Computed values

crystal  symmetry  case  method  remark  result  experiment
PrHoH2Br4  P-6m2, No. 187  -  r2SCAN+rVV10  -  cell volume per atom 23.1 Å³ per atom  -
Sr2Pt6SiSb  C2/m  -  DFT-r2SCAN  -  C44 51.1 GPa; C55 31.2 GPa; C66 41.5 GPa; C15 -4.9 GPa; C25 -22.2 GPa; C35 -10.2 GPa  -
HgCd4S5  Cmc2_1, No. 36  -  DFT-r2SCAN  -  magnetization M 0.00 Bohr magnetons per atom  -
MgBeGeO4  I-4, No. 82  -  DFT-HSE06  -  computed band gap 5.83 eV  -
SrHBr  P4/nmm, No. 129  -  r2SCAN+rVV10  -  maximum acousto-optic figure of merit M2 for longitudinal waves 9.96 10⁻¹⁵ s³/kg; maximum n⁷p²/(ρv) for Brillouin scattering 156 10⁻⁹ m² s/kg; pressure derivative of the average refractive index (dn/dP) 13.31 10⁻³ per GPa; largest stress-optical coefficient 3.05 per TPa  -
YCu2  Imma, No. 74  on the r2SCAN structure  RPA  -  formation energy per atom -0.23 eV atom⁻¹  -
Sb4SSeTe4  -  sheet, +2% uniaxial strain along a shortest lattice vector, other dimensions held  DFT-PBEsol  doubtful  VBM depth below vacuum 5.00 eV  -
Ta3PdAg  I4mm, No. 107  -  DFT-r2SCAN  -  dip position in the reflection spectrum 470 nm; R_min at the reflectivity dip 51 %  -
α-Al2O3  R-3c, No. 167  point defect N(O)  DFT-HSE06  N_O(+4) may not be converged  (4+/3+) charge transition level above the VBM 0.18 eV; (4+/3+) charge transition level below the CBM 7.92 eV  -
CaAgRhH6  F-43m, No. 216  -1.5% uniaxial strain along [001]  DFT-PBEsol  -  lowest zone-centre optic mode frequency (negative when imaginary) -140.2 1/cm; orientationally averaged electronic relative permittivity εr,∞ 5.981; zero-frequency electronic refractive index (directional average) 2.446; Δn (ne − no) -0.010  -
AgScSe2  P212121  -  DFT-r2SCAN  -  average phonon frequency of the Ag atoms 67 1/cm; average phonon frequency of the Sc atoms 178 1/cm; average phonon frequency of the Se atoms 139 1/cm  -
Sc2SbSe  R-3m  -  DFT-HSE06  -  Debye temperature (elastic) 352.2 K  -
VAsO4  P2_1/c, No. 14  -  DFT-r2SCAN  -  average Bader volume of V 8.5 Å³; average Bader volume of As 7.4 Å³; average Bader volume of O 13.4 Å³  -
C16H12N2O5Pb  C2/c, No. 15  -  r2SCAN + spin-orbit coupling  -  r2SCAN-calculated gap including spin-orbit effects 2.17 eV  -
FeIr2(010) slab  Cmcm, No. 63  terminated by Fe over Ir and, on the other side, terminated by Ir over Ir  DFT-r2SCAN  -  averaged surface energy E_surf 2.15 J m⁻²; average tensile surface stress (τ11 + τ22)/2 2.0 N/m  -
La4GaGe2  I-42d  -  DFT-r2SCAN  -  C11 89.6 GPa; C12 29.6 GPa; C13 30.3 GPa; C33 87.3 GPa; C44 19.3 GPa; C66 9.2 GPa  -
ZrTi2O6  Cm, No. 8  -  DFT-r2SCAN  -  energy above hull (E_hull) 45 meV per atom; atomisation energy per atom 6.99 eV atom⁻¹; D_calc 4.52 g cm⁻³  ZrTi2O6 (srilankite, Pbcn): density = 4.77 g/cm³
crystalline Mo3Pb–amorphous Al2O3 interface, interfacial oxygen 2 nm⁻²  -  -  r2SCAN with HSE06 band edges  a learned potential made the glass; doubtful  hole barrier height 4.187 eV  -
GaOCl  Pmmn  -  r2SCAN+rVV10  -  Cl 3p orbital occupancy per atom 5.3; VBM-referenced center of mass of the occupied Cl 3p partial DOS -1.35 eV  -
CdZnTe2  P-4m2, No. 115  -  r2SCAN+rVV10 and r2SCAN  -  Froehlich coupling parameter of the electron polaron 0.275; e⁻ polaron binding energy 6.2 meV; polaron mass for electrons 0.11 m_0; dimensionless Fröhlich hole–phonon coupling constant 0.548; hole polaron binding energy 12 meV; polaron effective mass mp* (holes) 0.46 m_0  -
Np2CmO6  P-3m1, No. 164  -  DFT-r2SCAN  -  cell volume per atom 13.3 Å³ per atom  -
TaNb3Ga2C2  P3m1, No. 156  -  DFT-r2SCAN  -  compression modulus 193 GPa  -
CuHg2AlS4  I-4  -  r2SCAN + spin-orbit coupling  The undoped crystal's own electrons and holes change the coefficient by 10 μV/K or more up to 10¹⁹ per cm³ at 600 K and up to 10²⁰ at 900 K, and the second set's often at heavier doping and lower temperature too. Those values, of which some even have their sign reversed, hang on the gap, and on giving electrons and holes the same relaxation time. r2SCAN usually makes a gap too narrow. HSE06 gives these bands a gap of 1.33 eV  Seebeck coefficient at zero doping and 300 K with 1/τ(E) ∝ DOS(E) -765 uV/K; Seebeck coefficient at zero doping and 600 K with 1/τ(E) ∝ DOS(E) -350 uV/K; Seebeck coefficient at zero doping and 900 K with 1/τ(E) ∝ DOS(E) -213 uV/K  -
Ca2Ni12Cu5  R-3m, No. 166  -  DFT-r2SCAN  -  formation energy per atom -0.01 eV atom⁻¹  -